Computed values

Q: What does vdW-DF3-opt2 give for Mn2Mo3O8 [P63mc]?
A: The total magnetic moment per atom is 0.0 μB per atom.

Task: estimate the DFT-r2SCAN result for La3Zn2Ga9 [Immm].
Answer: density of states at the Fermi level 0.31 per eV per atom

Task: estimate the DFT-r2SCAN result for CaPt2 [P63/mmc].
Answer: distance between nearest platinum atoms 2.66 Å and shortest Ca–Pt distance 3.16 Å

Task: estimate the DFT-r2SCAN result for La3Ni4 [Immm].
Answer: ε″ (interband, 0.5 eV) 70, ε″ (interband, 0.75 eV) 36, ε″ (interband, 1 eV) 28, ε″ (interband, 1.25 eV) 28, ε″ (interband, 1.5 eV) 32 and ε″ (interband, 2 eV) 25

Task: estimate the DFT-r2SCAN result for Sr3Pt8In [R3m].
Answer: EFG Vzz (In) -0.56 ×10²¹ V/m², η of the EFG at In 0.00, In quadrupolar coupling constant CQ (absolute value) 10.4 MHz and highest NQR transition frequency for In 1.73 MHz

Task: estimate the DFT-r2SCAN result for Gd2Zr2O7 [C2/m] (at 300 K).
Answer: median mean free path of heat-carrying phonons 34 nm, median group velocity of heat-carrying phonons 2.8 km/s and thermal-conductivity-weighted median phonon lifetime 11 ps

Q: What does DFT-r2SCAN give for KSrScSi2O7 [P21/c]?
A: The energy above the convex hull is 0.0 meV atom⁻¹, the energy of cohesion is 6.22 eV atom⁻¹ and the mass density is 3.59 g/cm³.

Task: estimate the DFT-r2SCAN result for CeAl2Ge2 [P-3m1].
Answer: volume 22 A^3/atom

Task: estimate the DFT-r2SCAN result for SiBPN4 [R3].
Answer: electron mass m* in the basal (ab) plane 2.1 m₀ and electron mass parallel to the c-axis 1.4 m₀

Task: estimate the PET-MAD-S 1.6 (machine-learned potential) result for BaZnGa3 [I-4m2].
Answer: lowest optical-branch frequency at the BZ center (negative for an imaginary mode) 48.14 cm-1

Task: estimate the DFT-HSE06 result for La4Ag3Zn [P4/mmm].
Answer: E_form -0.3 eV atom⁻¹

Q: What does r2SCAN+rVV10 give for CsSc2Cl7 [P21/m]?
A: The electron density-of-states effective mass is 3.9 m₀, the effective density of states at the conduction band edge at room temperature is 2e+20 cm⁻³, the energy separation to the next conduction band is 0.08 eV, the mh is 9.5 m₀, the hole DOS effective mass is 13 m₀ and the hole effective density of states (Nv) at room temperature is 1.1e+21 cm⁻³.